formula; space group; system; method; plasma energy in r2SCAN, with any correction for spin-orbit coupling [eV]
HfNb2P; Cmcm; -; the bands' velocities (r²SCAN, with PBEsol's spin-orbit correction); 3.66
Sc2RhIr; P4/mmm; spin-orbit: if heavy; the bands' velocities (r²SCAN, with PBEsol's spin-orbit correction); 3.67